Simulation summary

Meep, on r²SCAN run on Hf4NiIr [F-43m] finished: WGP extinction ratio at 248 nm = 31.7 dB, WGP transmittance at 248 nm = 45 %